## MnPd5Sb (space group P4/mmm, no. 123)
r²SCAN results
relative change in magnetic moment per unit volumetric strain, (dM/M)/(dV/V): 0.19
bulk modulus: 148 GPa